HSE06 predicts that S incorporated on the O sublattice in monoclinic calcium peroxide (space group C2/c) has a transition level above valence band (+1/0) of 0.65 eV and a transition level below conduction band (+1/0) of 4.52 eV.